Computed values

Ta₅RhIr₄ in P4/mmm, #123; DFT (r2SCAN); real part of the dielectric function at 633 nm 12; ε_2 at 633 nm 15
LaInMo₂O₈ in P3̄m1, #164; r2SCAN+U; E_f -2.26 eV/atom